DFT results

Q: What does HSE give for C in place of Ge at the interface of NiGe(101) on Ge(111) (1.79×10¹⁴ per cm²) (remark: another sort of site lies lower; a lone dopant may differ; an idealized interface; the same calculation in r2SCAN failed its lab check)?
A: The electron barrier height is 0.59 eV and the p-type SBH is 0.16 eV.

Q: What does r2SCAN+rVV10 with HSE06 band edges give for P-6m2 MoP(10-10) on Ia-3 Ho2O3(100) (remark: this method failed a lab check: a barrier's change between two metals on one substrate; 4f levels left out)?
A: The Schottky barrier Φn is 2.15 eV and the Schottky barrier Φp is 3.39 eV.

Q: What does r2SCAN+rVV10 with HSE06 band edges give for the hexagonal VB2(10-11)/hexagonal Si3N4(10-10) interface (remark: this method failed a lab check: a barrier's change between two metals on one substrate)?
A: The Schottky barrier Φn is 3.11 eV and the Schottky barrier Φp is 2.68 eV.

Task: estimate the r2SCAN with HSE06 band edges result for Ag on BAs(001) (remark: this method failed a lab check: a barrier's change between two contacts on one III–V crystal; this method failed a lab check: a barrier's change between two nitrides or other such compounds on Si or Ge).
Answer: Schottky barrier Φn 1.50 eV and Schottky barrier Φp 0.26 eV

Q: What does r2SCAN+rVV10 with HSE06 band edges give for the tetragonal TaO2(100)/hexagonal CaP(10-10) interface (remark: this method failed a lab check: a barrier's change between two metals on one substrate)?
A: The Schottky barrier Φn is 0.103 eV and the Schottky barrier Φp is 0.924 eV.

Q: What does r2SCAN+rVV10 with HSE06 band edges give for Fm-3m Cu(100) on Fm-3m NiO(100) (remark: this method failed a lab check: a barrier's change between two metals on one substrate)?
A: The Schottky barrier Φn is 2.60 eV and the Schottky barrier Φp is 2.03 eV.

Task: estimate the r2SCAN with HSE06 band edges result for Sc3Si5 on In2AsP(110) (remark: this method failed a lab check: a barrier's change between two contacts on one III–V crystal; this method failed a lab check: a barrier's change between two nitrides or other such compounds on Si or Ge).
Answer: Schottky barrier Φn -0.154 eV and Schottky barrier Φp 0.905 eV

Task: estimate the r2SCAN with HSE06 band edges result for LaPd5 on GaN(0001) (remark: this method failed its lab check).
Answer: Schottky barrier Φn 0.70 eV and Schottky barrier Φp 2.45 eV

Task: estimate the r2SCAN+rVV10 with HSE06 band edges result for monolayer PtSe2 on RuO2(110) (remark: this method failed a lab check: a barrier's change between two contacts, against spectra).
Answer: Schottky barrier Φn 1.166 eV and Schottky barrier Φp 0.575 eV

Task: estimate the r2SCAN with HSE06 band edges result for a LaSn3 contact to Si(110) (remark: this method failed its lab check).
Answer: Schottky barrier Φn 0.57 eV and Schottky barrier Φp 0.55 eV

Q: What does r2SCAN+rVV10 with HSE06 band edges give for the hexagonal WN(0001)/trigonal Mg3Nb6O11(11-20) interface (remark: this method failed a lab check: a barrier's change between two metals on one substrate)?
A: The Schottky barrier Φn is 0.58 eV and the Schottky barrier Φp is 0.60 eV.

Q: What does r2SCAN with hybrid band edges give for a-Ta0.7Dy0.3O2.2 on a GaN substrate (remark: a learned potential made the glass; this method failed a lab check: barrier for electrons; 4f levels left out)?
A: The conduction band lineup (Ta0.7Dy0.3O2.2 measured from GaN) is 1.549 eV.

Q: What does r2SCAN+rVV10 with HSE06 band edges give for the tetragonal Ta3B2(110)/orthorhombic In4Te3(010) interface (remark: this method failed a lab check: a barrier's change between two metals on one substrate)?
A: The Schottky barrier Φn is 0.440 eV and the Schottky barrier Φp is 0.0261 eV.

Task: estimate the r2SCAN+rVV10 with HSE06 band edges result for the fcc Rh(111)/rhombohedral RbDyS2(0001) interface (remark: this method failed a lab check: a barrier's change between two metals on one substrate; 4f levels left out).
Answer: Schottky barrier Φn 2.87 eV and Schottky barrier Φp 0.27 eV

Task: estimate the r2SCAN+rVV10 with HSE06 band edges result for Cu(001)/K-ended cubic perovskite-structured KMgF3(001).
Answer: Schottky barrier Φn 5.53 eV

Q: What does r2SCAN+rVV10 with HSE06 band edges give for the cubic HfC(100)/ferroelectric orthorhombic HfO2(100) interface (remark: this method failed a lab check: a barrier's change between two metals on one substrate)?
A: The Schottky barrier Φn is 2.47 eV and the Schottky barrier Φp is 3.57 eV.

Q: What does r2SCAN with HSE06 band edges give for a Ti3AlC2 contact to SiGe(110) (remark: this method failed its lab check)?
A: The Schottky barrier Φn is 0.49 eV and the Schottky barrier Φp is 0.54 eV.

Q: What does r2SCAN+rVV10 with HSE06 band edges give for the fcc Rh(110)/orthorhombic ZnSiN2(010) interface (remark: this method failed a lab check: a barrier's change between two metals on one substrate)?
A: The Schottky barrier Φn is 2.63 eV and the Schottky barrier Φp is 2.25 eV.

Task: estimate the r2SCAN with HSE06 band edges result for a HfH2 contact to 4H-SiC(0001) (remark: this method failed its lab check).
Answer: Schottky barrier Φn 1.65 eV and Schottky barrier Φp 1.49 eV

Task: estimate the HSE result for As-doped Ti5Si3(0001)/Si(111) interface (As on Si site) (1.95×10¹⁴ per cm²) (remark: another sort of site lies lower; an idealized interface; the same calculation in r2SCAN failed its lab check).
Answer: electron barrier height 0.64 eV and p-type SBH 0.52 eV

Q: What does r2SCAN with hybrid band edges give for a-Ta0.8Mg0.2O2.2 on a SiGe3 substrate (remark: a learned potential made the glass; this method failed its lab check)?
A: The conduction band lineup (Ta0.8Mg0.2O2.2 measured from SiGe3) is 1.416 eV and the valence band lineup (SiGe3 measured from Ta0.8Mg0.2O2.2) is 3.678 eV.

Task: estimate the r2SCAN with HSE06 band edges result for a TiN contact to AlGaAs2(110) (remark: this method failed a lab check: a barrier's change between two contacts on one III–V crystal; this method failed a lab check: a barrier's change between two nitrides or other such compounds on Si or Ge).
Answer: Schottky barrier Φn 0.75 eV and Schottky barrier Φp 0.99 eV

Q: What does r2SCAN+rVV10 with HSE06 band edges give for the fcc Ag(111)/orthorhombic RbO(011) interface (remark: this method failed a lab check: a barrier's change between two metals on one substrate)?
A: The Schottky barrier Φn is 2.65 eV and the Schottky barrier Φp is 0.845 eV.

Q: What does r2SCAN with HSE06 band edges give for an In contact to 4H-SiC(0001) (remark: this method failed its lab check)?
A: The Schottky barrier Φn is 1.24 eV and the Schottky barrier Φp is 1.90 eV.
Experimentally, In on SiC (6H) has a Schottky barrier for electrons of 0.84 eV (300 K, n-type, I-V).